## Sn₄ZnSe₂Te₃ (R3m, rhombohedral)
PET-OMAD-S (machine-learned potential) results
unit cell volume (hexagonal axes): 817.0 Å³
number of formula units Z: 3

## AlMo (C2/m, monoclinic)
optPBE-vdW results
conventional cell volume (Z = 6): 186.4 Å³

## CdSnSeO₆ (P312, trigonal)
SevenNet-l3i5 (machine-learned potential) results
unit cell volume: 115.3 Å³
number of atoms in the cell: 9
volume per atom: 12.81 Å³

## Mg₃₂TaNb₁₅O₇₂ (P3, trigonal)
r2SCAN results
volume of the conventional unit cell: 1291 Å³
number of formula units Z: 1

## Fr2PbBi2 (C2/m)
r2SCAN+rVV10 results
unit cell volume (Z = 4): 899.0 Å³
volume per atom: 44.95 Å³

## Cs₂AgNbS₄ (Fddd, orthorhombic)
r2SCAN+rVV10 results
volume of the unit cell (64 atoms): 2029 Å³

## WC-type NbN
PBE results
unit cell volume (2 atoms): 21.86 Å³

## NaBH₄ (Cmcm, orthorhombic)
PET-MAD-S 1.6 (machine-learned potential) results
volume of the conventional unit cell (Z = 4): 235.1 Å³